Computed values

Formula & Space group & System & Method & Remark & Surface ionization energy [eV] \\
\hline
Cd4AsSe2I & I-42m & (100) surface, 6.2 Å film & DFT (LDA) & - & 5.66 \\
Ba5CrN5 (barium chromium nitride) & C2/m, No. 12 & (0 0 1) facet, terminated by Ba over N, from the bulk band edges & r2SCAN+rVV10 & - & 2.58 \\
stannous sulfate & Pnma, No. 62 & (1 0 1) facet, terminated by a half layer of Sn over 2 O, from the bulk band edges & hybrid DFT (HSE06) & - & 7.10 \\
Ruddlesden-Popper dicalcium manganate & I4_1/acd, No. 142 & (1 1 0) facet, terminated by O over Ca4Mn2O6, from the bulk band edges & r2SCAN+U & - & 5.37 \\
ordered Hf0.5Ti0.5O2 & I4_1md, No. 109 & (1 1 0) facet, terminated by 2 O over HfTi, from the bulk band edges & hybrid DFT (HSE06) & - & 8.40 \\
Hf2TiO6 (hafnium titanium oxide) & P4_2/mnm, No. 136 & (1 1 0) facet & r2SCAN+rVV10 & - & 7.78 \\
Sr4HfO6 (strontium hafnium oxide) & R-3c, No. 167 & (02-21) facet, terminated by O (out of Sr2O2) over O and Sr, from the bulk band edges & hybrid DFT (HSE06) & - & 5.09 \\
Sm3InS6 & Pnnm & (110) surface, ending in S over In (out of In2S2) and S, from the bulk band edges & DFT (r2SCAN) & 4f levels left out & 5.97 \\
1T-HfS2 & P-3m1 & sheet, 3 layers & PBE0@PBE & - & 7.26 \\
CuAuGa2O4 (copper gold gallium oxide) & P-6m2, No. 187 & (10-12) facet, terminated by a half layer of O over AuO, from the bulk band edges & hybrid DFT (HSE06) & - & 6.22 \\
ZrAuIn intermetallic & F-43m, No. 216 & (1 1 0) facet, terminated by ZrAuIn over ZrAuIn, from the bulk band edges & DFT (r2SCAN) & - & 4.58 \\
Ca4BiSbO & I4mm, No. 107 & (1 0 1) facet, terminated by Ca over Sb, from the bulk band edges & hybrid DFT (HSE06) & - & 3.34 \\
Y2IrO6 (yttrium iridium oxide) & P2_1/c, No. 14 & (1 0 -2) facet, terminated by O over O and Y, from the bulk band edges & DFT (r2SCAN) & - & 6.43 \\
Ag2HgSiO4 & Fmm2, No. 42 & (0 1 0) facet & DFT (r2SCAN) & - & 6.16 \\
MnAlTeO6 & C2/c, No. 15 & (0 1 0) facet, terminated by Al over 2 O and TeO2, from the bulk band edges & r2SCAN+U & - & 6.65 \\
Cs2KRhF6 (cesium potassium rhodium fluoride) & Fm-3m, No. 225 & (1 1 0) facet, 6.4 Å thin film & DFT (r2SCAN) & - & 4.66 \\